First-principles data

According to DFT (r2SCAN), a wolframite indium tantalate(001) slab (O termination above O and InTa) has an outward relaxation of surface O atoms relative to the slab center of -0.11 Å.